Simulation summary

r2SCAN, for the best-conducting or the mean polarisation predicts that Y3CBi in Cmmm (remark: above a zero of ε1 at 1.07 eV that is too damped to count) has an energy ħω_pl of the lowest plasma resonance (highest-conductivity or mean polarisation) of 14.87 eV.
r2SCAN, for the best-conducting or the mean polarisation predicts that LaTe3 in Cmcm (remark: above a zero of ε1 at 2.58 eV that is too damped to count) has an energy ħω_pl of the lowest plasma resonance (highest-conductivity or mean polarisation) of 15.67 eV.
r2SCAN+rVV10, for the best-conducting or the mean polarisation gives Zr2Nb2C3 in C2/m (remark: above a zero of ε1 at 1.04 eV that is too damped to count) an energy ħω_pl of the lowest plasma resonance (highest-conductivity or mean polarisation) of 20.97 eV.
r2SCAN+rVV10, for the best-conducting or the mean polarisation gives Sr3Bi2Br2 in P4/nmm an energy ħω_pl of the lowest plasma resonance (highest-conductivity or mean polarisation) of 1.71 eV.